Simulation summary

Q: What does DFT (r2SCAN) give for CoRhW2 (I4/mmm)?
A: The electric field gradient (EFG) Vzz at tungsten nuclei is 5.41 ×10²¹ V/m², the electric field gradient asymmetry η at the tungsten nucleus is 0.00, the electric field gradient (EFG) Vzz at cobalt nuclei is 0.42 ×10²¹ V/m², the electric field gradient asymmetry η at the cobalt nucleus is 0.00, the magnitude of e²qQ/h at the Co site is 4.24 MHz and the frequency of the uppermost Co NQR line is 0.908 MHz.

Q: What does r2SCAN+rVV10 give for C18H14BrNO2S (P-1)?
A: The electric field gradient (EFG) Vzz at nitrogen nuclei is -7.28 ×10²¹ V/m², the electric field gradient asymmetry η at the nitrogen nucleus is 0.63, the magnitude of e²qQ/h at the N site is 3.60 MHz, the frequency of the uppermost N NQR line is 3.27 MHz, the electric field gradient (EFG) Vzz at sulfur nuclei is 19.6 ×10²¹ V/m² and the electric field gradient asymmetry η at the sulfur nucleus is 0.44.